DFT results

formula & symmetry & case & theory & remark & result \\
\hline
CaZrV2O8 & I-4m2 & F on O's site, site 8i at 0.32 0 0.06 & r²SCAN with HSE06 band edges & further charges may be stable & 300 K emission peak width (FWHM) for capture of a VBM hole by the 0 charge state 0.67 eV \\
Al4SbAs3 & P-43m & holes & HSE06 + SOC & - & Seebeck coefficient at 900 K and a carrier concentration of 1e+18 cm⁻³ 644 μV/K; Seebeck coefficient at 900 K and a carrier concentration of 1e+19 cm⁻³ 448 μV/K; Seebeck coefficient at 900 K and a carrier concentration of 1e+20 cm⁻³ 260 μV/K; Seebeck coefficient at 900 K and a carrier concentration of 1e+21 cm⁻³ 118 μV/K \\
Ga₂SeS & #160 & - & rVV10 & - & wavenumber of the lowest-lying optical phonon at the Brillouin zone centre (negative if imaginary) 21.16 cm-1 \\
CoCu & #5 & - & EAM (force field) & - & wavenumber of the lowest-lying optical phonon at the Brillouin zone centre (negative if imaginary) 120.9 cm-1 \\
Rh₅Pd & #123 & - & r2SCAN & - & bare conduction-electron plasma energy Ep 7.77 eV; lowest principal unscreened plasma frequency 7.19 eV; lowest plasmon frequency 8.79 eV; −ε1/ε2 at 633 nm 1.3; solar absorptance αs (opaque) 16 %; luminous transmittance of a 10 nm thick film 11 % \\
SrLa₂WO₇ & #14 & - & r2SCAN & - & calculated min. direct gap 3.55 eV; calculated SOC-corrected band gap 3.43 eV \\
germanium disulfide & #122 & Pd on the Ge site, on 1 of 10 sublattice sites & r²SCAN+rVV10 & - & energy of substitution 2.77 eV \\
rhombohedral GST124 & - & hole carriers & r²SCAN + SOC & The undoped crystal's own electrons and holes change the coefficient by 10 μV/K or more up to 10¹⁸ per cm³ at 300 K, up to 10¹⁹ at 600 K and up to 10²⁰ at 900 K, and the second set's often at heavier doping and lower temperature too. Those values hang on the gap, and on giving electrons and holes the same relaxation time. r2SCAN usually makes a gap too narrow. HSE06 gives these bands a gap of 0.21 eV & largest ratio of power factor to scattering time at 300 K with a thermopower of at least 100 μV/K in magnitude 18 ×10¹⁰ W/(m K² s) \\